Computed values

Ba2NdUO6 (C2/m) / r²SCAN+U / U spin moment magnitude (with SOC, without 4f moments) 0.89 μB
NiGa on ZnSe(110) / r²SCAN with HSE06 band edges (remark: this method failed a lab check: a barrier's change between two contacts on one III–V crystal; this method failed a lab check: a barrier's change between two nitrides or other such compounds on Si or Ge) / φ_Bn 1.18 eV / φ_Bp 1.11 eV
Li2CeThTe4 (P2/m) / r²SCAN+rVV10 / calculated E_g (with SOC) 0.00 eV
Sc2Ti4O11 (C2/c) / DFT-r2SCAN / calculated minimum direct energy gap 3.43 eV
LaNiO3 (Pm-3m) / r²SCAN+U / Ni–O nearest-neighbor distance 1.92 Å / La–O nearest-neighbor distance 2.71 Å
MoRuSi (I4mm) / DFT-PBEsol / lowest optical phonon frequency at Γ (imaginary shown as negative) 177.8 cm-1 / phonon-limited basal-plane resistivity at 300 K 27.80 μΩ·cm / phonon-limited resistivity along the c axis at 300 K 54.83 μΩ·cm / e-ph coupling constant 0.899 / mean free path of electrons at 300 K 4.203 nm
Ti2Rh (C2/m) / DFT (LDA) (remark: doubtful: it includes the strain energy of another functional's geometry) / enthalpy of formation -0.50 eV atom⁻¹
Mn2CoRu (Imm2) / DFT-r2SCAN / average volume per atom 13.0 A^3/atom